Calculated properties

At the HSE06+SOC level, conduction electrons in HO7P2Tl (space group P21/c, no. 14) shows a highest power factor over relaxation time (300 K) of 3.0 ×10¹⁰ W/(m K² s), a highest power factor over relaxation time (600 K) of 8.3 ×10¹⁰ W/(m K² s) and a highest power factor over relaxation time (900 K) of 14 ×10¹⁰ W/(m K² s).

According to HSE, C-type Dy2O3 (1 1 0) (terminated by Dy over Dy2O6, Dy, DyO2, O, 2 Dy, O, DyO2 and Dy3O6, from the bulk band edges) (remark: 4f levels left out) has a surface electron affinity of 0.30 eV.

At the r2SCAN+rVV10 level, amorphous Sn54Zn46 oxide (remark: a learned potential made the glass; this method failed its lab check; its conductivities tend to be low) shows a Allen-Feldman thermal conductivity at 300 K of 0.829 W/(m K) and a thermal diffusivity at 300 K of 0.320 mm²/s.

At the r2SCAN+rVV10 level, Eu2I5K (space group P21/c, no. 14) shows a distance to the next valence band of its spin of 0.00 eV and a distance to the valence top of the other spin of 2.50 eV.